First-principles data

## monoclinic Bi3AsTe2 [C2/c]
r2SCAN+rVV10 results
states at the Fermi level: 0.47 per eV per atom

## trigonal Sr6La3Ga2GeV6O27 [P-31m]
DFT-r2SCAN results
volume: 11.5 Å³ per atom